{"formula": "Rb6CdP", "sg": "P3m1", "xc": "DFT-r2SCAN", "unit cell volume [Å³]": 507.8, "number of formula units Z": 1}
{"formula": "triclinic Mg6CdHgZn4O12", "sg": "P1", "xc": "DFT (LDA)", "remark": "doubtful: the cell isn't fully relaxed", "unit-cell volume (24 atoms) [Å³]": 296.8, "volume per atom [Å³]": 12.37}
{"formula": "tetragonal Mo2Co", "sg": "I4/mcm", "xc": "DFT-r2SCAN", "unit cell volume [Å³]": 166.8, "number of formula units Z": 4}
{"formula": "orthorhombic Hg2BeTe3", "sg": "Cmc2_1", "xc": "r²SCAN+rVV10", "cell volume [Å³]": 715.9, "number of atoms in the cell": 24, "volume per atom [Å³]": 29.83}
{"formula": "monoclinic GeSiN2O", "sg": "P2_1", "xc": "DFT-PBEsol", "conventional cell volume [Å³]": 129.0, "number of formula units Z": 2}
{"formula": "orthorhombic Sc8Co2In", "sg": "Imm2", "xc": "DFT-r2SCAN", "unit cell volume [Å³]": 458.9, "number of formula units Z": 2}
{"formula": "NiS", "sg": "P42/mnm", "xc": "DFT-r2SCAN", "cell volume V [Å³]": 127.8, "number of formula units Z": 4}
{"formula": "La8Sb2Te4SeS", "sg": "C2/m", "xc": "DFT-r2SCAN", "conventional cell volume [Å³]": 1047, "number of atoms in the cell": 32}
{"formula": "tetragonal VCr3F12", "sg": "I4/mmm", "xc": "PBE+U", "unit-cell volume [Å³]": 473.6, "number of formula units Z": 2}
{"formula": "tetragonal Ta8Co2AlGa", "sg": "P422", "xc": "DFT-r2SCAN", "conventional cell volume [Å³]": 194.9, "number of formula units Z": 1}
{"formula": "Sc7Si3", "sg": "R-3", "xc": "DFT-r2SCAN", "unit cell volume (hexagonal axes, Z = 12) [Å³]": 2508}
{"formula": "orthorhombic CuSn4", "sg": "Ccce", "xc": "DFT-PBEsol", "unit-cell volume (Z = 4) [Å³]": 466.8}
{"formula": "LiCoPO4", "sg": "Pnma", "xc": "r²SCAN+U", "unit-cell volume (Z = 4) [Å³]": 283.6}
{"formula": "TiSeS", "sg": "P21/m", "xc": "r²SCAN+rVV10", "cell volume (Z = 2) [Å³]": 124.9}
{"formula": "Co2O3", "sg": "R-3c", "xc": "r²SCAN+U", "cell volume V (hexagonal axes, 30 atoms) [Å³]": 254.7}
{"formula": "CuAu-I ordered InGaAs2", "sg": "P-4m2", "xc": "DFT-PBE", "unit cell volume [Å³]": 108.4, "number of formula units Z": 1, "volume per atom [Å³]": 27.11}
{"formula": "tetragonal Ba2InO3F", "sg": "P4/nmm", "xc": "PET-OMAD-S (machine-learned potential)", "volume of the conventional unit cell [Å³]": 240.4, "number of atoms in the cell": 14}
{"formula": "orthorhombic TaV2Ni6Cd3", "sg": "Cmmm", "xc": "PET-OMat-S (machine-learned potential)", "unit-cell volume [Å³]": 336.8, "number of atoms in the cell": 24}
{"formula": "orthorhombic Y12RuGe8Si3", "sg": "Amm2", "xc": "DFT-r2SCAN", "volume of the conventional unit cell (Z = 2) [Å³]": 1083}
{"formula": "monoclinic WPt5", "sg": "P2/m", "xc": "DFT-HSE06", "unit cell volume [Å³]": 91.07, "number of atoms in the cell": 6}
{"formula": "TaNbC", "sg": "P3m1", "xc": "DFT-r2SCAN", "cell volume V [Å³]": 41.88, "number of atoms in the cell": 3, "volume per atom [Å³]": 13.96}
{"formula": "cubic Ba2AlTaO6", "sg": "Fm-3m", "xc": "DFT-PBEsol", "volume of the unit cell (40 atoms) [Å³]": 500.7, "volume per atom [Å³]": 12.52}
{"formula": "tetragonal ScZrPS", "sg": "P4/mmm", "xc": "DFT-r2SCAN", "unit-cell volume [Å³]": 72.64, "number of formula units Z": 1}
{"formula": "hexagonal SmAuCd", "sg": "P-62m", "xc": "DFT-r2SCAN", "unit-cell volume [Å³]": 210.2, "number of atoms in the cell": 9}